{"formula": "Cr2BiRbO8", "sg": "Pnna, #52", "xc": "r2SCAN", "energy spacing of the two uppermost valence bands [eV]": 0.00}
{"formula": "K5La4Si4O16F", "sg": "I-4", "xc": "r2SCAN", "energy spacing of the two uppermost valence bands [eV]": 0.00}
{"formula": "HgCa2SrF8", "sg": "Pmmm, #47", "xc": "r2SCAN", "energy spacing of the two uppermost valence bands [eV]": 0.02}
{"formula": "TaNbRh2Sn2", "sg": "Pm", "xc": "r2SCAN", "energy spacing of the two uppermost valence bands [eV]": 0.00}
{"formula": "SnCs2Ge3O9", "sg": "P63/m, #176", "xc": "r2SCAN", "energy spacing of the two uppermost valence bands [eV]": 0.00}
{"formula": "TaCs2SI5", "sg": "I4mm, #107", "xc": "r2SCAN+rVV10", "energy spacing of the two uppermost valence bands [eV]": 0.00}
{"formula": "HgAc2F8", "sg": "C2/m, #12", "xc": "r2SCAN", "energy spacing of the two uppermost valence bands [eV]": 0.35}
{"formula": "Sb2O2S", "sg": "P21/m", "xc": "r2SCAN+rVV10", "energy spacing of the two uppermost valence bands [eV]": 0.09}